DFT results

Crystal & Space group & Method & Result \\
\hline
Na$_{2}$Sc$_{2}$PaSe$_{6}$ & C2/m & r2SCAN+rVV10 & m* of holes at 6° from the a-axis 26 m_0 \\
Ba$_{2}$PuTaO$_{6}$ & C2/m & DFT-r2SCAN & Ta–O nearest-neighbor distance 2.00 angstrom; Pu–O nearest-neighbor distance 2.32 angstrom; Ba–O nearest-neighbor distance 2.73 angstrom \\
Ba$_{6}$Cu$_{5}$O$_{15}$ & R32 & PBEsol+DMFT & largest local d moment surviving at long times in the paramagnet 0.817 Bohr magnetons; max. d-shell μ$_{inst}$ 0.978 Bohr magnetons \\
Ba$_{2}$AuSn$_{3}$ & Fmmm & DFT-r2SCAN & Au–Sn nearest-neighbor distance 2.69 angstrom; Ba–Sn nearest-neighbor distance 3.73 angstrom \\